- Na2PbSnCl6 in R3: PBEsol conventional cell volume (hexagonal axes, Z = 3) 840.7 Å³
- NbPt3 in P4/mmm: optB88-vdW conventional cell volume 64.48 Å³, number of formula units Z 1, volume per atom 16.12 Å³
- InGa2Se3 in C2/m: HSE06+D3 conventional cell volume (24 atoms) 642.2 Å³
- Rb4Nb2OS10 in Pca21: r2SCAN+rVV10 conventional cell volume 1794 Å³, number of formula units Z 4